First-principles data

r²SCAN+rVV10 shifted to the HSE06 gap predicts that monoclinic C16H15N3O2 [Cc, No. 9] has a RI at 589 nm (close to the ab-plane normal) of 1.59, a b-axis refractive index at 589 nm of 1.93 and a refractive index at 589 nm in a direction 8° from the a axis of 2.20.